Calculated properties

antimony selenide (Sb2Se3) [No. 12] by optB88-vdW => unit cell volume 284.4 Å³, number of formula units Z 2
CaBa4Sb3O12 [No. 229] by r²SCAN => unit cell volume 591.6 Å³, number of atoms in the cell 40, volume per atom 14.79 Å³
Mg6SiAl [P4/mmm] by mBEEF => unit cell volume 156.1 Å³, number of atoms in the cell 8
CsGe2SiP3 [No. 62] by r2SCAN+rVV10 => unit cell volume 694.1 Å³, number of formula units Z 4
MgS2O7 [P21] by GGA-PBE => unit cell volume (20 atoms) 285.0 Å³
KNiSbBr2Cl4 [C2] by r2SCAN+rVV10 => unit cell volume (Z = 2) 522.5 Å³
Sc2As [No. 129] by r²SCAN => unit cell volume (Z = 2) 119.3 Å³
AcRbSiSe4 [No. 11] by r2SCAN+rVV10 => unit cell volume 429.8 Å³, number of formula units Z 2
body-centered cubic rhodium by MEAM (force field) => unit cell volume (2 atoms) 28.76 Å³, volume per atom 14.38 Å³
Heusler Co2MnSi by DFT-LDA => unit cell volume 167.5 Å³, number of atoms in the cell 16, volume per atom 10.47 Å³
GeSi7 [No. 12] by PET-OMat-S (machine-learned potential) (remark: doubtful) => unit cell volume 355.5 Å³, number of formula units Z 2, volume per atom 22.22 Å³
chromium antimonate (CrSbO4) [No. 65] by r2SCAN+U => unit cell volume 129.6 Å³, number of atoms in the cell 12, volume per atom 10.80 Å³
hexagonal gallium(II) sulfide by r2SCAN+rVV10 => unit cell volume (Z = 4) 172.7 Å³
Ga3Pt5 [No. 47] by r²SCAN => unit cell volume (Z = 1) 119.3 Å³
AlTlCu2SeS3 [No. 1] by GGA-PBEsol => unit cell volume 164.7 Å³, number of atoms in the cell 8
CsKPb2As2 [P3m1] by r2SCAN+rVV10 => unit cell volume 208.5 Å³, number of formula units Z 1
4H-SiC [P63mc] by DFT-LDA => unit cell volume (8 atoms) 81.70 Å³
AlSI [No. 29] by HSE06+D3 => unit cell volume (Z = 4) 350.8 Å³
PdTiS2 [No. 187] by LDA+SOC => unit cell volume 66.57 Å³, number of formula units Z 1, volume per atom 16.64 Å³
Ru3MoSi2 [No. 123] by GGA-PBEsol => unit cell volume 77.75 Å³, number of formula units Z 1
Pd2PtTiSi4 [No. 6] by GGA-PBEsol => unit cell volume 117.6 Å³, number of formula units Z 1
211 MAX phase vanadium aluminum carbide by MACE-MPA-0 (machine-learned potential) => unit cell volume (8 atoms) 96.56 Å³
ZnIr2Ba2 [No. 166] by SevenNet-0 (machine-learned potential) (remark: doubtful: it relaxed to a cell whose proportions differ from the given one's by over 8%) => unit cell volume (hexagonal axes, 15 atoms) 551.1 Å³
tungsten dioxide (WO2) [No. 15] by optB88-vdW => unit cell volume (12 atoms) 134.1 Å³
Al6P3AsSb2 [P3m1] by PET-MAD-S 1.6 (machine-learned potential) => unit cell volume (12 atoms) 284.5 Å³
La2OSeF2 [No. 166] by r²SCAN => unit cell volume (hexagonal axes) 666.4 Å³, number of atoms in the cell 36
NbTa3P4 [No. 5] by GGA-PBE => unit cell volume 254.9 Å³, number of formula units Z 2, volume per atom 15.93 Å³
BeCd3O4 [No. 121] by r²SCAN => unit cell volume (16 atoms) 210.4 Å³
Al2MnS2Se2 [No. 1] by BEEF-vdW => unit cell volume (Z = 1) 168.4 Å³
Sc6As5Te [C2/m] by r²SCAN => unit cell volume (Z = 2) 510.7 Å³, volume per atom 21.28 Å³
tungsten trifluoride (WF3) [No. 167] by GGA-PBEsol => unit cell volume (hexagonal axes, Z = 6) 378.0 Å³, volume per atom 15.75 Å³
Rb2TeCl4Br2 [No. 139] by r²SCAN => unit cell volume 577.5 Å³, number of formula units Z 2